formula & space group & case & functional & remark & result \\
\hline
NbV & Pm-3m & - & r2SCAN meta-GGA & - & states at the Fermi level 1.57 per eV per atom \\
RhPdBi6 & Pmmn & - & r2SCAN meta-GGA & - & magnetic moment 0.0 μB/atom \\
SiBCP & R3m & carriers: holes, per-atom: 0.1 & r2SCAN meta-GGA & - & superconducting temperature with 0.1 holes per atom in r2SCAN 1.4 K; superconducting temperature by anisotropic theory with 0.1 holes per atom in r2SCAN 1.8 K; electron-phonon coupling λ with 0.1 holes per atom in r2SCAN 0.37; logarithmic mean energy of the phonons that couple with 0.1 holes per atom in r2SCAN 57.3 meV \\
Co3Pt4Cu5 & P3m1 & +0.75% uniaxial strain along [11-20] & HISS & - & computed band gap 0.0 eV \\
Mg(NO3)2·2H2O & P21/c & - & HSE06 hybrid DFT & - & computed least direct gap 5.55 eV; computed band gap with spin-orbit coupling 5.55 eV \\
ScOsO4 & I41md & transition: Néel & HSE06 fit to orders, Monte Carlo & - & Néel temperature by the fit to orders in HSE06 283 K \\
CaHfSe3 & Amm2 & - & HSE06 hybrid DFT & - & onset of strong absorption (10 per μm) 2.077 eV; reflectance at 589 nm 30.95 %; refractive index at 589 nm 3.427; extinction coefficient at 589 nm 0.505; refractive index at 193 nm 1.832; extinction coefficient at 193 nm 1.304 \\
SbS2 & C2/m & sheet, 1 layer & HSEsol & - & computed smallest direct gap 2.297 eV \\
Mn2VO5 & C2/c & at 600 K & r2SCAN+U & - & cubic forces at classical thermal displacements percent of harmonic 22; four phonon percent of heat carrying phonons scattering 20; tunnelling percent of conductivity 39 \\
BaAgGa & C2/m & - & r2SCAN meta-GGA & - & interband ε2 (3 eV) 9.5; interband ε2 (5 eV) 5.3 \\
Ti3SeCl7 & P3 & - & HSE06 hybrid DFT & - & sizes of the largest moments within atomic spheres (Ti) 0.81 μB \\
VCo5Pt6 & Immm & - & HSE06 hybrid DFT & - & computed band gap 0.0 eV \\
KBeMnTe3 & Cmcm & - & HSE06 hybrid DFT & - & computed band gap 0.0 eV \\
Ag5Cu3 & P4/mmm & - & r2SCAN meta-GGA & doubtful: two programs disagree under PBEsol & lattice constant c 15.14 Å; mean distance from the Ag site to its 12 nearest neighbours 2.802 Å \\
Bi3B6O14 & P1 & - & r2SCAN meta-GGA & - & net spin moment (with spin-orbit coupling) 1.00 μB per formula unit \\
Dy2Te4SO14 & P-1 & - & r2SCAN meta-GGA & - & distance to the next valence band 0.01 eV \\